First-principles data

In4P2AsSb [No. 111] by MS2 -> cell volume V 226.2 Å³, number of formula units Z 1
Hg2O [Pn-3m] by LDA -> cell volume V (Z = 2) 128.6 Å³
Na2NiPbO4 [P2/m] by r2SCAN -> cell volume V (Z = 1) 94.85 Å³, volume per atom 11.86 Å³
In4AsSb3 [R3m] by PBEsol -> cell volume V (hexagonal axes) 1586 Å³, number of formula units Z 6
ScTe2 [No. 2] by r2SCAN -> cell volume V 186.4 Å³, number of atoms in the cell 6
In2AlGaSSe3 [No. 156] by PET-MAD-S 1.6+D3(BJ) (machine-learned potential) -> cell volume V 208.7 Å³, number of formula units Z 1
antifluorite disodium telluride by r2SCAN+rVV10 -> cell volume V 379.3 Å³, number of atoms in the cell 12
PdPb2 [No. 140] by PBEsol -> cell volume V (Z = 4) 274.9 Å³
K2MgGeO4 [I-4] by r2SCAN+D3(BJ)-ATM -> cell volume V (16 atoms) 243.6 Å³
MoGeO2 [No. 166] by r2SCAN+rVV10 -> cell volume V (hexagonal axes, 12 atoms) 139.6 Å³
Lu3Mg2Sb3O14 [No. 166] by r2SCAN -> cell volume V (hexagonal axes) 781.4 Å³, number of formula units Z 3, volume per atom 11.84 Å³
Fe5Ga3 [Cmmm] by r2SCAN -> cell volume V (Z = 2) 203.4 Å³